DFT results

Q: What does PBEsol+DMFT give for VRu3 (Pm-3m, no. 221)?
A: The Sommerfeld coefficient is 13.124 mJ/(mol K²).

Q: What does PBEsol+DMFT give for Zn3CuS4 (P-43m, no. 215)?
A: The Sommerfeld coefficient is 7.632 mJ/(mol K²).

Task: estimate the PBEsol+DMFT result for TiCo2Ni (I-4m2, no. 119).
Answer: Sommerfeld coefficient 41.12 mJ/(mol K²)

Q: What does PBEsol+DMFT give for ZrTa2MoC3 (Cm, no. 8)?
A: The Sommerfeld coefficient is 2.597 mJ/(mol K²).

Task: estimate the PBEsol+DMFT result for TaWIr3Co3 (Amm2, no. 38) (at 20 GPa).
Answer: Sommerfeld coefficient 17.328 mJ/(mol K²)

Task: estimate the PBEsol+DMFT result for CoPt (P4/nmm, no. 129).
Answer: Sommerfeld coefficient 42.52 mJ/(mol K²)

Task: estimate the PBEsol+DMFT result for SrRuP (P4/nmm, no. 129) (-1.6% biaxial strain in the (001) plane).
Answer: Sommerfeld coefficient 4.206 mJ/(mol K²)

Task: estimate the PBEsol+DMFT result for A15 trimolybdenum silicide (Mo3Si).
Answer: Sommerfeld coefficient 4.932 mJ/(mol K²)

Q: What does PBEsol+DMFT give for LaCo2SiP (I4mm)?
A: The Sommerfeld coefficient is 28.635 mJ/(mol K²).

Q: What does PBEsol+DMFT give for infinite-layer LaNiO2 (-1% biaxial strain in the (100) plane) (remark: doubtful: the differences between the cells may be largely numerical noise or rounding)?
A: The Sommerfeld coefficient is 25.492 mJ/(mol K²).

Q: What does PBEsol+DMFT give for the (100) surface of Ta5Co (C2/m) (9.6 Å film)?
A: The Sommerfeld coefficient is 22.524 mJ/(mol K²).

Task: estimate the PBEsol+DMFT result for a Pd2Ni6N(111) slab (Fm-3m, no. 225) (8.4 Å film).
Answer: Sommerfeld coefficient 73.233 mJ/(mol K²)